Computed values

r²SCAN+U gives KNiFeF6 (#166) a formation energy of -2.63 eV per atom.
r²SCAN+U gives Sr4CoRe2O12 (#166) a formation energy of -2.55 eV per atom.
r²SCAN+rVV10 gives ThSnSb (P4/nmm) a formation energy of -0.78 eV per atom.
DFT-LDA predicts that Zr10SiAsSb6 (#162) has a formation energy of -0.93 eV per atom.
r2SCAN meta-GGA predicts that Ba3Al2O5Cl2 (#139) has a formation energy of -3.04 eV per atom.
r2SCAN meta-GGA predicts that PaO(IO4) (#19) has a formation energy of -2.02 eV per atom.
r2SCAN meta-GGA gives NaAlC (F-43m) a formation energy of 0.57 eV per atom.
DFT (PBEsol) predicts that SrIr2As2 (#139) has a formation energy of -0.60 eV per atom.
r²SCAN+rVV10 predicts that Au4GaSn3Sb (#160) has a formation energy of -0.08 eV per atom.
r²SCAN+rVV10 gives TaSF3 (#71) a formation energy of -2.60 eV per atom.
DFT (PBE) predicts that ZrSiC2 (#186) has a formation energy of -0.02 eV per atom.
PET-OMAD-S (machine-learned potential) predicts that TaMo2B6 (R-3m) has a formation energy of -0.46 eV per atom.
r2SCAN meta-GGA predicts that potassium metaarsenate (#19) has a formation energy of -1.66 eV per atom.
r²SCAN+U predicts that TlVF4 (P21/m) has a formation energy of -2.81 eV per atom.
r²SCAN+U predicts that MgNiCl4 (#166) has a formation energy of -1.59 eV per atom.
r²SCAN+rVV10 predicts that CdAsS3 (#12) has a formation energy of -0.34 eV per atom.
r2SCAN meta-GGA predicts that lithium dichromate (#12) has a formation energy of -1.96 eV per atom.
r²SCAN+rVV10 predicts that Co(IO3)3 (R3) has a formation energy of -0.44 eV per atom.
DFT (PBEsol) gives HfZrCAs (#156) a formation energy of -0.87 eV per atom.
HSE06 hybrid DFT predicts that Tl2PbMgTe4 (#121) has a formation energy of -0.42 eV per atom.
r²SCAN+rVV10 predicts that BaTe3 (P-421m) has a formation energy of -1.08 eV per atom.
MACE-MPA-0 (machine-learned potential) predicts that NaZnN (F-43m) has a formation energy of 0.25 eV per atom.
r2SCAN meta-GGA predicts that LiIrS2 (#164) has a formation energy of -0.89 eV per atom.
r2SCAN meta-GGA predicts that Na5Sn2 (#166) has a formation energy of -0.24 eV per atom.